DFT results

B3LYP run on Cd11In(CN2)12 (space group C2/m, No. 12) (remark: the magnetic order is undecided) finished: net moment = 1.00 μB/formula unit
r2SCAN run on Ce2CrReN6 (space group I4mm, No. 107) finished: net moment = 0.00 μB/formula unit
r2SCAN run on Pr2MgNiO6 (space group R-3, No. 148) (remark: 4f moments left out) finished: net moment = 0.00 μB/formula unit
r2SCAN run on BaV2WO6 (space group Amm2, No. 38) finished: net moment = 0.00 μB/formula unit